Calculated properties

We ran r²SCAN on KNaZn3O4 (Cm, no. 8) (+0.75% equibiaxial strain in (001)) and found that its cell volume per atom is 13.5 A^3/atom.

When Ba2LaPd9 (R-3m, no. 166) is calculated with r²SCAN, the interband ε2 at 0.5 eV is 31, the interband ε2 at 0.75 eV is 25, the interband ε2 at 1 eV is 31, the interband ε2 at 1.25 eV is 30, the interband ε2 at 1.5 eV is 27 and the interband ε2 at 2 eV is 21.

When BiMnO3 (C2/c, no. 15) is calculated with r2SCAN+U, the cV(298 K) is 0.328 J g⁻¹ K⁻¹.

We ran r2SCAN+rVV10 on YAgNpS4 (Imma, no. 74) and found that its calculated smallest direct gap is 1.07 eV.

We ran evGW0@r2SCAN on MgB2GeN4 (I-42m, no. 121) and found that its calculated Eg^dir is 4.705 eV.

We ran r2SCAN + SOC on holes in CaCu4As2 (R-3m, no. 166) (remark: The undoped crystal's own electrons and holes change the coefficient by 10 μV/K or more up to 10²¹ per cm³ at 300 K, up to 10²¹ at 600 K and up to 10²¹ at 900 K, and the second set's often at heavier doping and lower temperature too. Those values, of which some even have their sign reversed, hang on the overlap, and on giving electrons and holes the same relaxation time. r2SCAN can close a real gap. HSE06 gives these bands no gap) and found that its Seebeck coefficient S at T = 600 K and doping concentration 1e+18 cm⁻³ is -18 μV K⁻¹, its Seebeck coefficient S at T = 600 K and doping concentration 1e+19 cm⁻³ is -18 μV K⁻¹, its Seebeck coefficient S at T = 600 K and doping concentration 1e+20 cm⁻³ is -19 μV K⁻¹ and its Seebeck coefficient S at T = 600 K and doping concentration 1e+21 cm⁻³ is -20 μV K⁻¹.

When Y5Ge2Sb (I4/mcm) is calculated with r²SCAN, the N(EF) is 0.66 per eV per atom.

We ran HSE06@PBE on a sheet of Sb4S3Se3 (+1% biaxial strain in its plane) and found that its calculated Eg^dir is 1.884 eV.

When Cs2Zn3I8 (Cm, no. 8) is calculated with r2SCAN+rVV10, the energy above the ground-state hull is 3 meV atom⁻¹, the crystal binding energy relative to isolated atoms is 2.44 eV/atom, the crystal density is 4.62 g/cm3 and the formation enthalpy with spin-orbit coupling is -1.026 eV/atom.

When Ba2GeBi5 (I4mm, no. 107) is calculated with r2SCAN+rVV10, the Re εr at 633 nm wavelength is -3.6 and the ε2 at 633 nm is 23.

When the (116) MgPt7Ge2 surface (I4/mmm, no. 139) (2 Pt termination above Ge) is calculated with r²SCAN, the direction-averaged surface stress (tensile positive) is 2.7 N/m.

When SrCaZn2As3 (C2/m, no. 12) is calculated with r²SCAN, the minimum zinc–arsenic bond distance d_min is 2.50 Å, the As–As nearest-neighbor distance is 2.53 Å, the minimum calcium–arsenic bond distance d_min is 2.98 Å and the minimum strontium–arsenic bond distance d_min is 3.17 Å.

When a neutral Ni-on-Co antisite defect (next to 5 Si and 3 Ti) in TiCo2NiSi5 (P3m1, no. 156) (36-atom supercell, referenced to the pure elements) is calculated with HSE (remark: doubtful: it includes the strain energy of another functional's geometry), the formation energy E_f is -0.47 eV.

When Ba8Ni2Cu (C2/m) is calculated with r²SCAN, the 5p orbital population per Ba atom (occupied states) is 6.0, the occupied Ba 5p band centre relative to EF is -14.41 eV, the 3d orbital population per Ni atom (occupied states) is 9.2, the occupied Ni 3d band centre relative to EF is -1.38 eV, the 3d orbital population per Cu atom (occupied states) is 9.9 and the occupied Cu 3d band centre relative to EF is -2.89 eV.

When ZrTi2TaN4 (R3m) is calculated with SOGGA (remark: doubtful: it includes the strain energy of another functional's geometry), the heat of formation is -1.73 eV/atom.

We ran r2SCAN+rVV10 on C28H30O2S2 (P-1, no. 2) and found that its 3p orbital population per S atom (occupied states) is 3.8 and its occupied S 3p band center relative to the valence band maximum is -4.33 eV.

When Mn3Cr3O8 (C2/m, no. 12) is calculated with r2SCAN+U, the splitting between the top valence band and the next same-spin band is 0.19 eV.

We ran r²SCAN on Mg2CdZnS4 (I-42m, no. 121) and found that its static relative permittivity is 7.5.

When Sb substituting for Sn (site 1 of 4) in ordered Sn0.4Si0.6 (Cm, no. 8) (1-in-12 replacement) is calculated with r²SCAN, the lattice parameter a is 13.83 Å, the b lattice parameter is 4.177 Å, the lattice parameter c is 10.21 Å, the doped-site bond distance d_avg, averaged over the 4 nearest neighbours is 2.637 Å and the per-atom volume change ΔV/V0 is -0.114 %.

When TaVSi (Pnma, no. 62) is calculated with r²SCAN, the single-crystal elastic constant C44 is 155 GPa, the single-crystal elastic constant C55 is 123 GPa and the single-crystal elastic constant C66 is 186 GPa.

When PbHo3Te2 (Immm, no. 71) is calculated with r2SCAN+rVV10, with independent particles, the extinction coefficient κ of the film at a wavelength of 365 nm is 1.70 and the thin-film refractive index (n) at λ = 365 nm is 2.60.

When Au5In2Ga (P1, no. 1) is calculated with r²SCAN, the Drude plasma frequency is 6.13 eV, the rms electron group velocity at EF is 9.39 ×10⁵ m/s, the ρ0λ product is 13.0 ×10⁻¹⁶ Ω m², the plasma frequency along the direction where it is lowest is 5.67 eV, the largest intraband plasma frequency is 6.50 eV and the ρ × λ (best axis) is 11.8 ×10⁻¹⁶ Ω m².

We ran r2SCAN+rVV10 with HSE06 band edges on a Te-on-Zn antisite defect in Cd2ZnTe3 (Cc, no. 9) and found that its zero-phonon line (ZPL) for electron capture at q = +1 is 1.21 eV, its lattice relaxation energy for electron capture by the +1 charge state is 0.35 eV, its average phonon energy for electron capture in charge state +1 is 14 meV, its classical barrier for electron capture by multiphonon emission at a center of charge +1 is 0.51 eV, its luminescence band maximum for radiative capture of an electron by the defect with charge +1 is 0.85 eV and its full width at half maximum of the emission band at 300 K for electron capture at charge +1 is 0.32 eV.

We ran r²SCAN on HfZr6Rh2 (C2/m, no. 12) and found that its CIE L* is 81, its colour parameter a* is 0.00, its color parameter b* is 4 and its CIELAB chroma C* is 4.